Computed values

Formula & Symmetry & Theory & Result \\
\hline
Sr2ScSbO6 & I4/m & r2SCAN + SOC & valence-band spin splitting 0.00 meV; k-linear spin-splitting coefficient of the valence band 0.00 eV Å; spin splitting of the conduction band 0.00 meV; linear spin-splitting coefficient of the conduction band 0.00 eV Å \\
RbTlCaCl6 & P312 & r2SCAN + SOC & valence-band spin splitting 14 meV; k-linear spin-splitting coefficient of the valence band 0.10 eV Å; spin splitting of the conduction band 0.00 meV \\
Mg(OH)F & P212121 & r2SCAN + SOC & valence-band spin splitting 8 meV; spin splitting of the conduction band 0.00 meV \\
RbCdBr3 & Pnma & r2SCAN + SOC & valence-band spin splitting 0.00 meV; k-linear spin-splitting coefficient of the valence band 0.00 eV Å; spin splitting of the conduction band 0.00 meV; linear spin-splitting coefficient of the conduction band 0.00 eV Å \\
Al2TeSeCl2 & Cm & r2SCAN + SOC & valence-band spin splitting 20 meV; k-linear spin-splitting coefficient of the valence band 0.60 eV Å; spin splitting of the conduction band 0.00 meV; linear spin-splitting coefficient of the conduction band 0.13 eV Å \\
Ce3ThO8 & Pm-3m & r2SCAN + SOC & valence-band spin splitting 0.00 meV; k-linear spin-splitting coefficient of the valence band 0.00 eV Å; spin splitting of the conduction band 0.00 meV; linear spin-splitting coefficient of the conduction band 0.00 eV Å \\
C17H16N2S & P-1 & r2SCAN + SOC & valence-band spin splitting 0.00 meV; k-linear spin-splitting coefficient of the valence band 0.00 eV Å; spin splitting of the conduction band 0.00 meV; linear spin-splitting coefficient of the conduction band 0.00 eV Å \\
Ba2MgIn2As4 & C2/m & r2SCAN + SOC & valence-band spin splitting 0.00 meV; k-linear spin-splitting coefficient of the valence band 0.00 eV Å; spin splitting of the conduction band 0.00 meV; linear spin-splitting coefficient of the conduction band 0.00 eV Å \\